Crystal & Symmetry & Functional & Remark & Total spin moment [μB/formula unit] \\
\hline
rhombohedral Li1 Se2 Tb1 & No. 166 & HLE16 & other calculations of this phase find no net moment & 6.0 \\
tetragonal Fe4 Ir5 Zn1 & No. 123 & r2SCAN meta-GGA & - & 0.00 \\